Calculated properties

fluorite-type NiSi2 by DFT (r2SCAN) => phonon-limited resistivity at 300 K along the best direction in r2SCAN, with any correction for spin-orbit coupling 11.69 μΩ cm
SrFeP2O7 (P21/c) by r2SCAN+U shifted to the HSE06 gap => onset of direct absorption at 1 per μm 4.73 eV, calculated onset above band gap 0.50 eV, onset of direct absorption at 10 per μm 7.02 eV, direct absorption at 589 nm 0.00 per μm, efficiency of an ideal solar cell 0.5 μm thick by direct absorption 0.0 %
CCaCsFO3 (P-62m), at 300 K by DFT (r2SCAN) => median speed (heat carriers) 2.4 km/s
baddeleyite (O2Zr), complex of a substitutional Ca impurity at the Zr site and a substitutional Ti impurity at the Zr site by PBE0 => binding energy (positive if they attract) (Ca_Zr(-2) + Ti_Zr(0) → Ca_Zr–Ti_Zr(-2)) 0.35 eV, binding energy (positive if they attract) (Ca_Zr(-2) + Ti_Zr(-1) → Ca_Zr–Ti_Zr(-3)) -0.25 eV
Pd2Pt3Y (P6/mmm) by DFT (r2SCAN) => unscreened plasma energy of free electrons 5.08 eV, least unscreened plasma energy over polarisations 4.74 eV, lowest plasmon 8.46 eV, plasmonic quality −ε1/ε2 at 633 nm 0.47, sunlight absorbed by an opaque piece 33 %, daylight through a 10 nm film 22 %
TiTaMoRu (F-43m) by DFT (r2SCAN) => colour CIELAB (L*) 82, colour CIELAB (a*) 2, colour CIELAB (b*) 3, colour CIELAB (C*) 4
Ca4SeSr2Te5 (C2/m) by DFT (LDA) => calculated band gap 1.7 eV
CeP2S7Tl (P21/c) by r2SCAN+rVV10 shifted to the HSE06 gap => refractive index at 589 nm (nearly perpendicular to the bc plane) 2.23, refractive index at 589 nm (along b) 2.25, refractive index at 589 nm (at 3° from c) 2.28
MgPtZr2 (P4mm) by DFT (r2SCAN) => reflectance (450 nm) 58 %, reflectance (550 nm) 59 %, reflectance (633 nm) 60 %, reflectance (650 nm) 60 %
O3PbSn (Fd-3m) by DFT (r2SCAN) => nearest neighbours (Sn–O) 2.06 Å, nearest neighbours (Pb–O) 2.60 Å
Tl2HSBr (P4mm) by DFT (PBEsol) (remark: without LO-TO splitting) => highest zone-center phonon 2495 cm⁻¹
AgS8Ti4 (R-3m) by DFT (r2SCAN) => shear modulus 16.4 GPa, Young's modulus 44.0 GPa, Poisson ratio 0.34, density 3.45 g/cm³, hydrostatic bulk modulus 37.9 GPa, universal anisotropy index 23
F6MgSrZn (P-31c) by DFT (r2SCAN) => energy above hull 17 meV/atom, cohesive energy 4.68 eV/atom, density 3.87 g/cm³
Ti2Pt (C2/m) by PBEsol+DMFT => largest lasting moment of a d shell in the paramagnet 0.085 μB, largest instantaneous moment of a d shell 1.631 μB, mass enhancement of the quasiparticles 1.138
Ca3Ge4Zn4 (Immm) by DFT (r2SCAN) => volume 20 Å³ per atom
GeSeTi (P4/nmm) by DFT (r2SCAN) => interband ε2 (0.5 eV) 9.8, interband ε2 (0.75 eV) 8.2, interband ε2 (1 eV) 15, interband ε2 (1.25 eV) 15, interband ε2 (1.5 eV) 20, interband ε2 (2 eV) 23
Ca3Pd2Au9 (Immm) by DFT (r2SCAN) => reflectance (450 nm) 51 %, reflectance (550 nm) 50 %, reflectance (633 nm) 51 %, reflectance (650 nm) 52 %
Pt3Cu4 (R3) by DFT (r2SCAN) => resistivity times mean free path along worst axis 12.5 ×10⁻¹⁶ Ω m²
B2CdO4 (I4/m) by hybrid DFT (HSE06) => formation energy -2.1 eV per atom
alpha-CoI2 (P-3m1) by r2SCAN+rVV10 => volume 31 Å³ per atom
ScIn3Bi2O4 (Amm2) by DFT (LDA) => volume 18 Å³ per atom
alpha-quartz O2Si, complex of a substitutional C impurity at the O site and a vacant O site by PBE0 (remark: C_O–v_O(0) has rearranged away from the named sites; C_O–v_O(-1) has rearranged away from the named sites) => transition level above valence band (0/-1) 4.78 eV
beta-AgO3V (Cm), substitutional Sr impurity at the Ag site, site 2a at 0.3 0 0.91 by r2SCAN with HSE06 band edges (remark: further charges may be stable) => emission width at 300 K (hole capture at charge 0) 0.38 eV
O6Pt3Zn (Cmmm), (021) slab by DFT (r2SCAN) => surface energy 1.4 J/m²